First-principles data

We ran derived from AMSET without the carriers' screening of phonons (r2SCAN's bands fitted to HSE06's, with spin-orbit coupling), and from the phonons' Boltzmann equation (r2SCAN+rVV10) on CaAl2P2 in P63/mmc and found that its maximum n-type thermoelectric figure of merit at 600 K (κL scaled from 300 K) is 0.225.
We ran PBEsol on cubic Ni3Nb3C in Fd-3m and found that its shear modulus is 105 GPa and its tensile modulus is 273 GPa.
We ran r2SCAN on SrYF5 in C2/c and found that its shortest Y–F distance is 2.24 Å and its shortest Sr–F distance is 2.53 Å.
When Y vacancy in YP5 in P21/m is calculated with r2SCAN with HSE06 band edges (remark: further charges may be stable), the trap level Et − Ev (0/-3) is 0.56 eV and the trap depth Ec − Et (0/-3) is 0.14 eV.
We ran r2SCAN + SOC on monoclinic strontium metaborate in Cc and found that its spin splitting of the valence band is 4 meV and its conduction-band spin splitting is 0.00 meV.
We ran r2SCAN on the monoclinic Ba2CdB2O6 (11-2) surface in C2/m (O-terminated, with O and Ba beneath) and found that its vertical relaxation of surface oxygen (negative towards the centre of the slab) is -0.45 Å.
When tetragonal MoSnHfO6 in P4_2nm is calculated with HSE06, the theoretical E_gap is 1.86 eV.
We ran r2SCAN on tetragonal AlFeCo2 in P4/mmm and found that its imaginary dielectric function ε2 (interband only) at 0.5 eV is 11, its imaginary dielectric function ε2 (interband only) at 0.75 eV is 37, its imaginary dielectric function ε2 (interband only) at 1 eV is 14, its imaginary dielectric function ε2 (interband only) at 1.25 eV is 16, its imaginary dielectric function ε2 (interband only) at 1.5 eV is 15 and its imaginary dielectric function ε2 (interband only) at 2 eV is 29.